DFT results

* BaIrPdGe2 (I-4m2): DFT-r2SCAN worst-axis resistivity scaling figure of merit ρ0 × λ 34.8 ×10⁻¹⁶ Ω m²
* Pr₂Pt₂In (P4/mbm, tetragonal): DFT-r2SCAN worst-axis resistivity scaling figure of merit ρ0 × λ 16.6 ×10⁻¹⁶ Ω m²